1. barium bismuth oxide Ba4Bi2O (I4mm): an optimally tuned hybrid (PBE-based) tuned share of exact exchange at short range 32.2 %, spread of the Wannier function that it's tuned on 4.91 Å²
2. thorium nickel zinc silicide Th2Ni4ZnSi3 (P-4m2): r²SCAN unscreened plasma energy of free electrons 3.41 eV, least unscreened plasma energy over polarisations 2.48 eV, lowest plasmon 15.84 eV, sunlight absorbed by an opaque piece 44 %, daylight through a 10 nm film 26 %, width of hyperbolic range 0.00 eV